Computed values

We ran r²SCAN on tetragonal Ta₄NiIr [I422] and found that its EFG Vzz (Ta) is -9.35 ×10²¹ V/m², its electric field gradient asymmetry η at the tantalum nucleus is 0.86, its modulus of the tantalum nuclear quadrupole coupling e²Qq/h is 717 MHz, its highest Ta NQR frequency is 141 MHz, its EFG Vzz (Ni) is 0.49 ×10²¹ V/m² and its electric field gradient asymmetry η at the nickel nucleus is 0.00.
When Mg2InSbN4 [Pmn21] (at 300 K) is calculated with r²SCAN, the 50% thermal conductivity accumulation frequency at 100 nm grain size is 100 1/cm and the 90% thermal conductivity accumulation frequency at 100 nm grain size is 258 1/cm.
We ran r²SCAN+rVV10 shifted to the HSE06 gap on monoclinic K₃LaNp₂Te₆ [C2/m] and found that its refractive index n (λ → ∞) is 2.47, its electronic part of the relative permittivity (εel) is 6.09, its index of refraction n for 589 nm light is 2.98, its Δn(λ → ∞) is 0.280, its birefringence at a wavelength of 589 nm is 0.834 and its lowest photon energy with direct absorption coefficient α_dir ≥ 1 μm⁻¹ is 1.98 eV.
We ran LDA on In2TiCl6 [C2/m] (remark: doubtful: it includes the strain energy of another functional's geometry) and found that its ΔEf is -1.40 eV per atom.
We ran r²SCAN on monoclinic K₂Pt(CN)₄I₂ [P2₁/c] and found that its elastic stiffness C44 is 9.2 GPa, its elastic stiffness C55 is 10.9 GPa, its elastic stiffness C66 is 7.9 GPa, its elastic stiffness C15 is -2.9 GPa, its elastic stiffness C25 is 1.9 GPa and its elastic stiffness C35 is 3.8 GPa.
When Ag2ScGaS4 [I-4] is calculated with r²SCAN, the E_hull is 74 meV atom⁻¹, the cohesive energy Ec is 4.01 eV per atom and the ρ is 4.16 g cm⁻³.
We ran r²SCAN with HSE06 band edges on an oxygen monovacancy in cubic Sr₆TiO₈ [Fm3̄m] (on the 24e position, fractional coordinates 0.2, 0, 0) (remark: further charges may be stable) and found that its ZPL position for hole capture by a center of charge +1 is 2.83 eV, its lattice relaxation energy for hole capture by the +1 charge state is 0.77 eV, its mean energy of the phonons coupled to hole capture by a centre of charge +1 is 47 meV, its HR factor S, lower limit (h⁺ capture, charge state +1) is 16.5, its classical activation energy for non-radiative capture of a hole by the defect with charge +1 is 1.38 eV and its vertical emission energy for radiative hole capture by the +1 state is 2.06 eV.
When tetragonal Cs₂MoOBr₅ [I4mm] is calculated with GGA-PBEsol, the volume is 32.9 Å3/atom.
When NiSi2 [Fm-3m] is calculated with HSE12s, the lowest Γ-point phonon frequency excluding acoustic modes (imaginary reported as negative) is 312.3 1/cm.
We ran r²SCAN on orthorhombic Sc₂Pd₄GaSi [Amm2] and found that its ratio of absorption cross-section to particle volume for a small sphere suspended in water at wavelengths of 400 to 700 nm is 17 μm²/μm³ and its ratio of absorption cross-section to particle volume for a small sphere suspended in water at wavelengths of 700 to 1350 nm is 5.2 μm²/μm³.
We ran r²SCAN with HSE06 band edges on the oxygen self-interstitial in rhombohedral MgSn(BO₃)₂ [R3̄] (remark: further charges may be stable) and found that its photoluminescence linewidth at 300 K for recombination of a valence-band hole with the defect in charge state -2 is 0.75 eV.
We ran r²SCAN+U+rVV10 on Ni3Si4O12 [P-1] and found that its B0 is 52 GPa.
When monoclinic Sr₂Co(OH)₆ [P2₁/c] is calculated with HSE, the maximum absolute local magnetic moment on Co (atomic-sphere integration) is 2.61 Bohr magnetons.
When the (112̄0) face of rhombohedral ZnGaPS [R3m] (top layer ZnGaPS, then ZnGaPS, from the bulk band edges) is calculated with HSE, the CBM depth below vacuum is 3.26 eV.
We ran r²SCAN on triclinic ErMoO₄Br [P1̄] and found that its B0 is 57 GPa.
When MgGeP2 [I-42d] is calculated with r²SCAN+rVV10, the ρ is 3.02 g cm⁻³, the E_hull (compound itself excluded from the hull) is 12 meV atom⁻¹ and the cohesive energy Ec is 3.64 eV per atom. In the lab, MgGeP2 (sphalerite, F-43m) shows a density of 2.92 g/cm³ (298 K, X-ray).
We ran r²SCAN on hexagonal TlMo₃Se₃ [P6₃/m] (remark: metallic, and in good metals electrons carry most of the heat) and found that its bulk modulus divided by modulus of rigidity is 1.98, its vl is 3.02 km/s, its sound velocity vT (shear mode) is 1.66 km/s, its average sound velocity is 1.85 km/s, its Debye characteristic temperature is 193 K and its minimum lattice contribution to the thermal conductivity is 0.43 W/mK.
We ran r²SCAN on amorphous Fe72Zr13P9Co6 (remark: a learned potential made the glass) and found that its harmonic phonon specific heat at 100 K is 0.235 kJ/(kg K), its harmonic phonon specific heat at 150 K is 0.314 kJ/(kg K), its harmonic phonon specific heat at 200 K is 0.355 kJ/(kg K), its harmonic phonon specific heat at 250 K is 0.378 kJ/(kg K), its harmonic phonon specific heat at 300 K is 0.391 kJ/(kg K) and its harmonic phonon specific heat at 400 K is 0.405 kJ/(kg K).
When tetragonal GdCoPb₅ [P4/mmm] (in the GdCoIn₅ lattice) is calculated with LDA+U, the calculated Eg is 0.00 eV.
When tetragonal TiNb₂Cu [P4/nmm] (spin-orbit: if heavy) is calculated with r²SCAN, the ω_log (r2SCAN, with any SOC correction) is 14.2 meV, the r2SCAN London penetration depth λL in the clean limit, including any SOC correction is 56 nm, the coherence length ξ of the defect-free superconductor from r2SCAN, with any correction for spin-orbit interaction is 13 nm, the spread of the SC gap Δ(k) over the FS (r2SCAN, incl. any SOC correction) is 42 % and the electron–phonon coupling constant times mean square phonon energy (r2SCAN, including any spin–orbit correction) is 394 meV².
When orthorhombic SrCu₂GeSe₄ [Ama2] is calculated with r²SCAN, the mean Bader charge on strontium atoms is 1.55 e, the mean Bader charge on copper atoms is 0.37 e, the mean Bader charge on germanium atoms is 0.99 e and the mean Bader charge on selenium atoms is -0.82 e.
We ran r²SCAN+rVV10 on trigonal Sr₂Bi₂Se₅ [P3̄m1] (at T = 300 K) and found that its median heat-carrier MFP is 15 nm, its median vg (heat carriers) is 1.5 km/s and its median phonon scattering time for heat-carrying modes is 10 ps.
We ran r²SCAN+rVV10 on orthorhombic YbBr₂ (ytterbium(II) bromide) [Pbcn] and found that its shear modulus of elasticity is 11.2 GPa, its Young's modulus is 29.8 GPa, its Poisson's ratio is 0.33, its ρ is 5.81 g cm⁻³, its bulk modulus −V(∂P/∂V) is 29.8 GPa and its universal anisotropic index is 0.44.
We ran r²SCAN on tetragonal NbMnAu₂ [P4/mmm] and found that its modulus of the manganese nuclear quadrupole coupling e²Qq/h is 2.77 MHz and its highest Mn NQR frequency is 0.830 MHz.
When monoclinic Tl₂PbNiO₆ [C2] is calculated with r²SCAN+U, the modulus of the nickel nuclear quadrupole coupling e²Qq/h is 32.0 MHz and the highest Ni NQR frequency is 16.0 MHz.
When monoclinic C₉H₄N₃OSTl [P2₁/c] is calculated with r²SCAN+rVV10 shifted to the HSE06 gap, the refractive index n (λ → ∞) is 2.00, the electronic part of the relative permittivity (εel) is 3.99, the index of refraction n for 589 nm light is 2.10, the Δn(λ → ∞) is 0.462, the birefringence at a wavelength of 589 nm is 0.598 and the Abbe number is 11.
We ran HSE on tellurium on the barium site in triclinic Ba₂P₂TeO₉ [P1̄] (remark: further charges may be stable) and found that its (2+/0) CTL above the VBM is 2.63 eV, its (2+/0) CTL below the CBM is 2.53 eV, its (0/-) CTL above the VBM is 3.72 eV, its (0/-) CTL below the CBM is 1.44 eV, its (-/2-) CTL above the VBM is 4.11 eV and its (-/2-) CTL below the CBM is 1.05 eV.
We ran r²SCAN's bands fitted to HSE06's (with spin-orbit coupling) on chalcopyrite silver aluminum telluride and found that its Eg of the adopted band structure in HSE06 with spin-orbit interaction is 1.89 eV.
We ran r²SCAN on the (100) surface of rock-salt HfN [Fm-3m] and found that its surface energy σ is 1.67 J/m^2.
We ran r²SCAN+rVV10 on triclinic C₁₀H₁₃BiCl₂O₂ [P1̄] and found that its ΔEf is -0.26 eV per atom.
When trigonal ZrTiSe₂Te₂ [P3̄m1] is calculated with r²SCAN, the N(E) within ~0.2 eV of EF is 0.461 states/eV per atom.
We ran MACE-MPA-0 (machine-learned potential) on tetragonal LaRhAsO [P4/nmm] (remark: without LO-TO splitting) and found that its maximum zone-center phonon frequency (no LO-TO splitting) is 403 1/cm.